[DFT-PBEsol] C1 Hf1 N1 Ti1 (space group R3m): unit cell volume (hexagonal axes) = 129.0 Å³, number of atoms in the cell = 12
[DFT-PBEsol] Mo3 Ta1 (space group Pm-3m): unit cell volume (4 atoms) = 64.81 Å³
[DFT-r2SCAN] Al7 Mg6 (space group R-3m): unit cell volume (hexagonal axes) = 743.7 Å³, number of formula units Z = 3, volume per atom = 19.07 Å³
[PET-MAD-S 1.6 (machine-learned potential)] Au2 Cs1 P1 (space group Cmcm): unit cell volume (16 atoms) = 497.0 Å³, volume per atom = 31.06 Å³
[PET-MAD-S 1.6 (machine-learned potential)] Hf2N (space group P42/mnm): unit cell volume (Z = 2) = 91.62 Å³
[DFT-PBEsol] CsCd4Bi3 (space group P4/mmm) (remark: doubtful: it relaxed to a cell whose proportions differ from the given one's by over 8%): unit cell volume (Z = 1) = 259.1 Å³
[PBEsol0+SOC] ordered CdSiP0.5Sb1.5 (space group C2): unit cell volume = 429.2 Å³, number of atoms in the cell = 16
[DFT-PBEsol] V2TaMn3 (space group P4/mmm): unit cell volume (6 atoms) = 73.64 Å³
[SOGGA11] Al3 Cu2 (space group P-3m1): unit cell volume = 78.56 Å³, number of atoms in the cell = 5
[PET-OMat-S (machine-learned potential)] NiAs-type IrSn: unit cell volume = 79.64 Å³, number of formula units Z = 2
[MACE-MPA-0 (machine-learned potential)] Mg1 Pb4 Se5 (space group R-3m): unit cell volume (hexagonal axes) = 847.5 Å³, number of atoms in the cell = 30
[DFT-r2SCAN] In3 P6 Sn2 Zn3 (space group I-43m): unit cell volume = 1323 Å³, number of atoms in the cell = 56
[DFT-r2SCAN] Zr2Mn5Sn3 (space group I4/mmm): unit cell volume = 377.4 Å³, number of formula units Z = 2
[vdW-DF] Co1 Ni2 Pt1 (space group R-3m): unit cell volume (hexagonal axes) = 156.1 Å³, number of formula units Z = 3
[DFT-PBEsol] antifluorite magnesium silicide: unit cell volume (Z = 4) = 253.0 Å³
[DFT (LDA)] Na1 Rh1 S1 Se1 (space group R3m): unit cell volume (hexagonal axes, Z = 3) = 220.5 Å³
[DFT-r2SCAN] InGaB2P4 (space group P1): unit cell volume = 401.8 Å³, number of formula units Z = 3
[DFT-r2SCAN] K2 Na1 S2 Sb1 Se2 (space group Fmm2): unit cell volume (32 atoms) = 916.2 Å³, volume per atom = 28.63 Å³
[DFT-r2SCAN] Al2 Be2 Co3 Cu2 (space group I4mm): unit cell volume = 186.3 Å³, number of atoms in the cell = 18, volume per atom = 10.35 Å³
[DFT-r2SCAN] In1 Ru1 Y2 (space group P4/mmm): unit cell volume (4 atoms) = 92.72 Å³
[SevenNet-l3i5 (machine-learned potential)] brookite (titanium dioxide): unit cell volume (Z = 8) = 264.8 Å³
[DFT-r2SCAN] Br2 Ca1 Cl4 Cs1 In1 (space group C2): unit cell volume (18 atoms) = 665.1 Å³
[r2SCAN+rVV10] As1 F9 Mo1 O1 (space group P21/c): unit cell volume = 640.8 Å³, number of atoms in the cell = 48
[RPBE] As1 Ga1 Mg3 (space group Pm-3m): unit cell volume (5 atoms) = 130.9 Å³
[DFT-r2SCAN] B2 O6 Sr1 Ti1 (space group R-3): unit cell volume (hexagonal axes) = 337.8 Å³, number of atoms in the cell = 30
[DFT-PBEsol] MoB2 (space group P63/mmc): unit cell volume (6 atoms) = 56.21 Å³
[DFT-r2SCAN] klockmannite CuSe (space group P63/mmc): unit cell volume = 238.7 Å³, number of formula units Z = 6
[DFT-PBEsol] Ge1 Si1 Ti1 (space group F222): unit cell volume = 351.3 Å³, number of atoms in the cell = 24
[EAM (force field)] NiPt5Fe2 (space group I4/mmm): unit cell volume (16 atoms) = 213.7 Å³
[DFT-PBEsol] Mo6 O1 Sn2 (space group P-3m1): unit cell volume (Z = 1) = 136.7 Å³
[DFT-PBE] ordered Sn1.5Ge0.5C (space group C2221): unit cell volume = 483.1 Å³, number of atoms in the cell = 24
[DFT-PBEsol] C5 Ge3 W2 (space group I-4m2): unit cell volume (Z = 2) = 246.3 Å³